Y2RuSnSi in #12 was studied in r2SCAN meta-GGA, where its Fermi-level density of states g(E_F) in the presence of SOC equals 0.52 per eV per atom.
CaMn2F6 in #136 was studied in r²SCAN + spin-orbit coupling, where its magnetocrystalline anisotropy energy per unit volume equals -0.072 MJ/m³ and its magneto-crystalline anisotropy energy E_MCA equals -0.028 meV per magnetic atom.
Within r2SCAN meta-GGA, Co3CdN in #221 is found to have a rigidity modulus of 96.3 GPa, a Young modulus of 249 GPa, a Poisson's ratio of 0.29, a density of 9.02 g/cm3, a bulk modulus of elasticity of 200 GPa and a universal anisotropy factor A_U of 0.07.
Within r2SCAN meta-GGA, Hf3ZnAl2 in P4/mmm is found to have a Re ε_r at 633 nm wavelength of -0.49 and an Im(ε) at 633 nm of 16.
Within r2SCAN meta-GGA, Ti2AuN in P63/mmc is found to have an E_f of -1.2 eV/atom.
RbCu(BF4)2 in #148 was studied in r2SCAN meta-GGA, where its electron DOS effective mass equals 0.72 m₀, its effective density of states in the conduction band at room temperature equals 1.5e+19 cm⁻³, its E_CB2 − E_CB1 equals 2.86 eV and its valence-band separation E_v1 − E_v2 equals 0.00 eV.
A (100) slab of florenskyite (TiFeP) (terminated by a half layer of Ti, with Ti beneath) was studied in r2SCAN meta-GGA, where its work function Φ equals 3.4 eV.
lead fluoride iodide in #129 was studied in r²SCAN+rVV10, where its electron DOS effective mass equals 0.39 m₀, its effective density of states in the conduction band at room temperature equals 6.1e+18 cm⁻³, its E_CB2 − E_CB1 equals 1.58 eV, its effective mass of a hole (m*_h) equals 0.91 m₀, its density-of-states mass m_d* for holes equals 0.86 m₀ and its valence-band effective DOS at room temperature equals 2e+19 cm⁻³.